Calculated properties

Crystal	Symmetry	Theory	Remark	Total spin moment [μB per formula unit]
Co8FeRu5Ni2	I-42m	HSE12s	another spin order may be lower	28.22